crystal  symmetry  method  remark  enthalpy of formation [eV per atom]  lab value
AcCl2F  #194  r²SCAN+rVV10  -  -3.47  -
MnP-type PdSi  #62  rev-vdW-DF2  doubtful: it includes the strain energy of another functional's geometry  -0.47  formation enthalpy = -57.7 kJ/mol (298 K)